trigonal O6 Ra1 Te1 Ti1 (P-31c, #163)
functional: HSE
calculated minimum direct band gap: 4.06 eV
calculated band gap in the presence of spin-orbit coupling: 3.99 eV
calculated direct band gap with SOC: 3.99 eV

trigonal Br2 Ge1 Tb2 (P-3m1, #164)
functional: r²SCAN+rVV10
cell volume per atom: 29 A^3/atom

LaAu6Si2 (P4/mmm), +0.8% biaxial strain in the (001) plane
functional: GGA-PBEsol
calculated E_gap: 0.0 eV

orthorhombic Co1 Li2 O4 Si1 (Pna2₁, #33)
functional: r²SCAN+U
rms vibrational amplitude of lithium along a single axis at T = 298 K: 0.103 Å
rms vibrational amplitude of cobalt along a single axis at T = 298 K: 0.081 Å
rms vibrational amplitude of silicon along a single axis at T = 298 K: 0.068 Å
rms vibrational amplitude of oxygen along a single axis at T = 298 K: 0.083 Å

tetragonal Ga2 In1 La3 (P4/mmm, #123)
functional: r²SCAN
enthalpy of formation: -0.6 eV per atom

triclinic Cu1 In1 S5 Zn3 (P1, #1), nitrogen-on-sulfur substitution, site at 0.37 0.41 0.8, multiplicity 1, Wyckoff letter a
functional: r²SCAN with HSE06 band edges
remark: further charges may be stable
number of unpaired electrons in the 0 charge state: 1
number of unpaired electrons in the -1 charge state: 0.00

tetragonal Cl5 Co1 Tl3 (I4/mcm, #140)
functional: r²SCAN+U+rVV10
spacing between the uppermost valence band and the next one of like spin: 0.00 eV

tetragonal Au5 Zn1 (P4/mmm, #123)
functional: r²SCAN
elastic shear modulus: 18.7 GPa
Young's modulus: 53.9 GPa
Poisson's ratio σ: 0.44
density: 17.2 g/cc
bulk modulus: 147 GPa
universal anisotropy: 1.5

Ca3Ag8Zn (R3m)
functional: r²SCAN
DOS(EF): 0.45 per eV per atom

C6H7N5O4S (P-1)
functional: r²SCAN+rVV10
stiffness matrix element C11: 21.7 GPa
stiffness matrix element C12: 9.3 GPa
stiffness matrix element C13: 15.2 GPa
stiffness matrix element C22: 56.1 GPa
stiffness matrix element C23: 36.6 GPa
stiffness matrix element C33: 57.2 GPa

orthorhombic As2 Cs2 Ni1 (Cmcm, #63)
functional: HSE
calculated minimum direct band gap: 1.83 eV
calculated band gap in the presence of spin-orbit coupling: 1.57 eV

orthorhombic Mg9 Sr3 Zn2 (Immm, #71)
functional: r²SCAN
free-carrier plasma energy without interband screening: 4.13 eV
lowest of the three principal unscreened plasma energies: 3.63 eV
energy of the lowest plasmon mode: 9.89 eV
−Re(ε)/Im(ε) at a wavelength of 633 nm: 1.2
solar absorptance of an opaque sample: 25 %
luminous transmittance T_lum for a 10 nm thin film: 34 %

orthorhombic Ag3 Sc2 Y3 (Immm, #71)
functional: r²SCAN
ρ × λ (worst axis): 23.9 ×10⁻¹⁶ Ω m²

monoclinic Ca1 S2 Sn1 (P2₁/m, #11), T = 300 K
functional: r²SCAN+rVV10
median velocity of phonons carrying heat along the best-conducting direction: 1.7 km/s
median τ of heat-carrying phonons along the κ_max direction: 2.9 ps

monoclinic Ni1 Pt1 Zr2 (P2₁/m, #11)
functional: r²SCAN
ε″ (interband, 0.5 eV): 67
ε″ (interband, 0.75 eV): 57
ε″ (interband, 1 eV): 41
ε″ (interband, 1.25 eV): 34
ε″ (interband, 1.5 eV): 25
ε″ (interband, 2 eV): 19

rhombohedral Mg1 O1 Sc2 (R3m, #160)
functional: r²SCAN
ħω_p: 2.60 eV
square root of the mean-square Fermi velocity: 3.06 ×10⁵ m/s
ρ0λ product: 25.0 ×10⁻¹⁶ Ω m²
lowest Drude plasma frequency: 1.40 eV
largest intraband plasma frequency: 3.03 eV
ρ0λ along the best axis: 18.8 ×10⁻¹⁶ Ω m²